DFT results

Task: estimate the r2SCAN meta-GGA result for AuAg6Pd in P-6m2, No. 187.
Answer: volume 17 Å³/atom